Computed values

r²SCAN+rVV10 gives Na2NpCl5 (Cmcm, #63) an electron effective mass me* along the a direction of 6.3 mₑ. r2SCAN predicts that Sr2NdCu2GaO7 (Ima2) has an electron effective mass me* along the c direction of 0.66 mₑ, a me*[010] of 0.67 mₑ and an electron effective mass me* along the a direction of 38 mₑ. r2SCAN gives BaNbF7 (P21/m, #11) an electron m* at 2° relative to the c axis of 11 mₑ and a me*[010] of 24 mₑ. r²SCAN+rVV10 predicts that Pb(NH3)2Br2 (C2/m, #12) has a me*[010] of 0.29 mₑ, an effective electron mass at 18° to the [10−1] direction of 1.1 mₑ and an effective electron mass at 24° to the [101] direction of 14 mₑ. r2SCAN gives CaLa2IrO6 (P21/c, #14) an electron eff. mass (22° off the (100) normal) of 4.8 mₑ, a me*[010] of 6.6 mₑ and an effective electron mass at 3° to the [10−1] direction of 20 mₑ. r2SCAN predicts that Hf2Ni2AlSb (I-42d, #122) has an electron mass m* in the basal (ab) plane of 0.53 mₑ and an electron effective mass me* along the c direction of 0.90 mₑ. r2SCAN predicts that Ba2CaO3 (P-3m1, #164) has an electron mass m* in the basal (ab) plane of 0.50 mₑ and an electron effective mass me* along the c direction of 0.64 mₑ. r²SCAN+rVV10 predicts that ThIBr3 (C2/m) has an electron m* at 9° relative to the c axis of 1.6 mₑ, a me*[010] of 6.6 mₑ and an electron eff. mass (9° off the (100) normal) of 7.2 mₑ. r²SCAN+rVV10 gives Fr3Cl2F (P-3m1, #164) an electron mass m* in the basal (ab) plane of 0.35 mₑ and an electron effective mass me* along the c direction of 0.36 mₑ. r²SCAN+rVV10 predicts that ZnInBr3 (P1) has an electron effective mass me* at 19° from a of 0.45 mₑ, an electron m* at 21° relative to the c axis of 0.66 mₑ and an effective electron mass at 10° to the b* axis of 1.3 mₑ. r2SCAN gives KCd2AtO6 (R3, #146) an electron mass m* in the basal (ab) plane of 0.38 mₑ and an electron effective mass me* along the c direction of 0.40 mₑ. r²SCAN+rVV10 predicts that Ba3PtS2 (Immm, #71) has an electron effective mass me* along the a direction of 0.47 mₑ, a me*[010] of 0.83 mₑ and an electron effective mass me* along the c direction of 2.2 mₑ. r²SCAN+rVV10 predicts that ScPuBr4 (P-1, #2) has an electron m* at 9° relative to the c axis of 0.69 mₑ, an electron effective mass me* at 11° from a of 1.8 mₑ and an effective electron mass at 4° to the b* axis of 13 mₑ. r²SCAN+rVV10 gives KLaTe2 (R-3m, #166) an electron mass m* in the basal (ab) plane of 0.55 mₑ and an electron effective mass me* along the c direction of 0.67 mₑ. r²SCAN+rVV10 predicts that CdMnAl4Se8 (P-4, #81) has an electron mass m* in the basal (ab) plane of 0.40 mₑ and an electron effective mass me* along the c direction of 0.48 mₑ. r2SCAN gives CaGa2O4 (Pbcm, #57) an electron effective mass me* along the c direction of 0.30 mₑ, an electron effective mass me* along the a direction of 0.34 mₑ and a me*[010] of 0.36 mₑ. r²SCAN+rVV10 predicts that NaLi2CeBi2 (P-3m1, #164) has an electron mass m* in the basal (ab) plane of 2.4 mₑ and an electron effective mass me* along the c direction of 3.2 mₑ. r2SCAN predicts that Li2PbRh2O6 (C2/m) has an effective electron mass at 7° to the [10−1] direction of 0.79 mₑ, a me*[010] of 0.80 mₑ and an effective electron mass at 11° to the [101] direction of 1.1 mₑ. r²SCAN+rVV10 predicts that Ga2Te5 (I4/m, #87) has an electron mass m* in the basal (ab) plane of 0.25 mₑ and an electron effective mass me* along the c direction of 0.17 mₑ. r²SCAN+rVV10 gives BaSb (P-6m2) an electron mass m* in the basal (ab) plane of 1.2 mₑ and an electron effective mass me* along the c direction of 0.052 mₑ. r²SCAN+rVV10 gives KLiPuCl5 (C2/c, #15) an electron effective mass me* along the c direction of 8.5 mₑ. r²SCAN+U gives FeVO4 (C2/m, #12) a me*[010] of 2.4 mₑ, an effective electron mass at 20° to the [101] direction of 3.9 mₑ and an effective electron mass at 14° to the [10−1] direction of 21 mₑ. r2SCAN gives CaMgS2 (R-3m, #166) an electron mass m* in the basal (ab) plane of 0.46 mₑ and an electron effective mass me* along the c direction of 0.48 mₑ. r²SCAN+U gives CsWF6 (C2/c) a me*[010] of 33 mₑ and an effective mass of electrons in the [10−1] direction of 42 mₑ. r2SCAN gives PbGaO(BO3) (Pnma) a me*[010] of 0.47 mₑ, an electron effective mass me* along the c direction of 1.1 mₑ and an electron effective mass me* along the a direction of 2.1 mₑ. r²SCAN+rVV10 predicts that Ca2Zn2Sb3 (C2/m) has a me*[010] of 0.14 mₑ, a me* (20° from c*) of 0.43 mₑ and an electron effective mass me* at 20° from a of 1.1 mₑ. r2SCAN gives LiBeAsO4 (I-4, #82) an electron mass m* in the basal (ab) plane of 0.63 mₑ and an electron effective mass me* along the c direction of 0.54 mₑ. r²SCAN+rVV10 predicts that C12H17NO3 (P-1, #2) has an effective electron mass at 2° to the [01−1] direction of 1.1 mₑ, an effective electron mass at 16° to the [111] direction of 8.0 mₑ and an effective electron mass at 26° to the [1−1−1] direction of 14 mₑ. r²SCAN+rVV10 gives La3PS6 (Cmc21) an electron effective mass me* along the a direction of 2.1 mₑ, an electron effective mass me* along the c direction of 2.3 mₑ and a me*[010] of 4.0 mₑ. r2SCAN predicts that Li4Lu2O5 (Cmmm) has a me*[010] of 0.66 mₑ, an electron effective mass me* along the a direction of 0.68 mₑ and an electron effective mass me* along the c direction of 0.75 mₑ. r²SCAN+rVV10 gives Ba2ScGaS5 (Cmc21, #36) an electron effective mass me* along the a direction of 0.33 mₑ, an electron effective mass me* along the c direction of 0.75 mₑ and a me*[010] of 1.9 mₑ. r²SCAN+rVV10 gives C15H21BrO (P21, #4) a me*[010] of 4.0 mₑ, an effective electron mass at 2° to the [101] direction of 5.9 mₑ and an effective mass of electrons in the [10−1] direction of 31 mₑ.